| Compound | Symmetry | Method | Result |
|---|---|---|---|
| Ba2SrWO6 | C2/m | SG4 | conventional cell volume 312.3 Å³; number of formula units Z 2 |
| Ta1 Te4 Ti1 | P63/mmc, hexagonal | r²SCAN+rVV10 | conventional cell volume 326.8 Å³; number of atoms in the cell 12 |
| As1 Cu2 S4 | I-42m, tetragonal | r²SCAN+rVV10 | conventional cell volume 272.2 Å³; number of formula units Z 2 |
| Co1 Ni12 Sn3 | P4/mmm, tetragonal | PBEsol | conventional cell volume 191.2 Å³; number of atoms in the cell 16; volume per atom 11.95 Å³ |
| Bi1 Ga1 O6 S1 | P312, trigonal | optB86b-vdW | conventional cell volume (Z = 1) 102.8 Å³ |
| Ba2 H2 I3 K1 | I4/mmm, tetragonal | r2SCAN | conventional cell volume (16 atoms) 552.2 Å³ |
| Au1 Pd1 Sn8 | C222, orthorhombic | PET-OMAD-S (machine-learned potential) | conventional cell volume 482.4 Å³; number of formula units Z 2 |
| Y2TiSiO7 | Cm | PBE0 | conventional cell volume 304.3 Å³; number of atoms in the cell 22 |